## ZnVP2O7 (space group No. 2)
r²SCAN+U shifted to the HSE06 gap results
calculated absorption threshold measured from the band-gap energy: 1.27 eV
direct absorption edge (α = 10 μm⁻¹): 7.40 eV
direct optical absorption coefficient α at λ = 589 nm: 0.00 per μm
ideal PCE at 0.5 μm absorber thickness (direct transitions only): 1.4 %

## Sc6Ni5 (space group Immm)
r2SCAN meta-GGA results
absorption cross section per particle volume (C_abs/V) for a small sphere immersed in water, 400 to 700 nm: 20 μm²/μm³
absorption cross section per particle volume (C_abs/V) for a small sphere immersed in water, 700 to 1350 nm: 8.2 μm²/μm³

## LiBeP (space group P4/nmm)
r2SCAN meta-GGA results
P 3p orbital occupancy per atom: 4.1
occupied P 3p band center relative to the valence band maximum: -3.08 eV

## GaAl4As4Bi (space group No. 119)
GFN1-xTB (tight binding) results
frequency of the lowest Γ-point optical mode (negative values denote imaginary frequencies): -31.41 cm⁻¹

## Fm-3m KBr(100) deposited on P2_13 RuSi(100)
r²SCAN+rVV10 results
interfacial work of separation: 0.831 J m-2
minimum atom–atom distance between film and substrate: 2.67 Å
interface dipole: -1.57 eV

## HfZrRh2Sb2 (space group R3m)
r2SCAN meta-GGA results
ordinary index of refraction n_o (E ⊥ c): 3.854
refractive index for light polarized along the c axis: 3.851

## Gd2Pd2O7 (space group Fd-3m)
r2SCAN meta-GGA results
effective mass of electrons: 1.10 m_0

## Fe2P3S (space group No. 6)
HSE06 hybrid DFT results
calculated bandgap energy: 0.00 eV

## chromium fluoride CrF2 (space group No. 14)
r²SCAN+U results
E_hull: 14 meV/atom
ρ: 3.81 g cm⁻³
experiment: density 3.79 g/cm³ (298 K)

## Mn2Ni3Pd3 (space group Pmmm)
r2SCAN meta-GGA results
closest Mn–Ni contact distance: 2.60 Å
closest Mn–Pd contact distance: 2.60 Å
closest Ni–Pd contact distance: 2.60 Å

## RbCdSbBr3Cl3 (space group No. 1), uniaxially strained by +1.6% along [100]
r2SCAN meta-GGA results
average volume per atom: 35.4 Å³ per atom

## La-Pd-Au compound La2Pd2Au3 (space group No. 12)
r2SCAN meta-GGA results
shear elastic modulus: 26.2 GPa
Young's modulus: 72.3 GPa
transverse contraction ratio: 0.38
ρ: 11.8 g cm⁻³
B: 101 GPa
universal elastic anisotropy index: 0.98

## MgPd7As2Te2 (space group No. 139)
r2SCAN meta-GGA results
EFG asymmetry parameter η at the Te site: 0.00

## Ti-Cu-Sn compound Ti2CuSn (space group No. 123)
r2SCAN meta-GGA results
Sn 5p orbital occupancy per atom: 3.3
centroid of the occupied Sn 5p PDOS (E_F = 0): -3.50 eV

## strontium zirconium oxide SrZrO3 (space group No. 62), V_Zr, growth conditions giving the lowest defect formation energy
r²SCAN with HSE06 band edges results
defect formation enthalpy with the Fermi energy at midgap: 2.59 eV

## Zn2Si2SbAs3 (space group No. 5), conduction electrons
HSE06+SOC results
thermopower at 900 K for a doping level of 1e+18 cm⁻³: -574 uV/K
thermopower at 900 K for a doping level of 1e+19 cm⁻³: -385 uV/K
thermopower at 900 K for a doping level of 1e+20 cm⁻³: -234 uV/K
thermopower at 900 K for a doping level of 1e+21 cm⁻³: -115 uV/K

## polar orthorhombic HfO2, interstitial Mg (Mg_i) diffusion, q=+2
HSE06 hybrid DFT results
barrier to migration in the [0 0 1] direction: 2.41 eV

## Pd-Cu compound Pd8Cu3 (space group No. 12)
r2SCAN meta-GGA results
shear elastic modulus: 50.2 GPa
Young's modulus: 138 GPa
transverse contraction ratio: 0.37
ρ: 11.2 g cm⁻³
B: 178 GPa
universal elastic anisotropy index: 1.8

## Bi3CmO6 (space group No. 146)
r2SCAN meta-GGA results
E_hull: 50 meV/atom
cohesive energy: 4.55 eV per atom
ρ: 9.93 g cm⁻³
total magnetization: 7 μB per formula unit
formation enthalpy with spin-orbit coupling: -1.646 eV per atom

## yttrium nickel boride Y3Ni7B2 (space group No. 194), neutral V_Y, Wyckoff 4f, x = 1/3, y = 2/3, z = 0.03, yttrium-rich growth
r2SCAN meta-GGA results
ΔE_f without atomic relaxation: 2.22 eV
change in net magnetisation: 0.0 Bohr magnetons

## Pmc2_1 ScAlN2(010) [wurtzite (10-10)]/P4_2/mnm SnO2(100) stack
r²SCAN+rVV10 with HSE06 band edges results
valence band lineup (ScAlN2 measured from SnO2): 1.55 eV
conduction band lineup (ScAlN2 measured from SnO2): 2.91 eV

## ZrPt2S5Se (space group No. 156)
HSE06+D3(BJ) results
shear modulus (VRH average): 42.47 GPa
Hill Young's modulus E_H: 102.2 GPa
c11: 199.0 GPa
c12: 50.54 GPa
c13: 23.60 GPa
c33: 48.56 GPa

## ZnS2O6F2 (space group No. 147)
r²SCAN+rVV10 and r²SCAN results
wavenumber of the most intense infrared band: 1245 cm⁻¹
maximum IR mode intensity: 3288 km/mol
total integrated IR intensity: 5274 km/mol
highest infrared-active longitudinal optical mode frequency: 1342 cm⁻¹

## strontium iridium germanide SrIrGe3 (space group No. 107)
r2SCAN meta-GGA results
superconducting gap Δ: 0.061 meV
London penetration depth λ_L: 57 nm
coherence length ξ: 1500 nm
renormalized Sommerfeld coefficient γ_0(1 + λ_ep): 5.4 mJ/(K² mol of formula units)
total DOS at the Fermi level (both spins): 0.32 per eV per atom
ħω_p: 4.1 eV